La3Zn2Si4 (space group C2/m) was studied in r²SCAN, where its lightness in the CIE L*a*b* color space equals 74, its CIE a* equals 1, its CIELAB yellow-blue coordinate b* equals 6 and its chroma (C*$_{ab}$) equals 6.